Calculated properties

When Cs2AuBr [Fm-3m] is calculated with PBEsol, the volume of the conventional unit cell is 601.7 Å³ and the number of atoms in the cell is 16.